First-principles data

compound & space group & method & formation energy from the elements [eV/atom] \\
\hline
MoSe3 (molybdenum triselenide) & Immm & r2SCAN+rVV10 & -0.28 \\
TaMo7 & Immm & DFT (r2SCAN) & -0.07 \\
BaSrCaWO6 & Cm & DFT (PBEsol) & -2.89 \\
K2BaBi3O9 & P-3m1 & DFT (r2SCAN) & -1.53 \\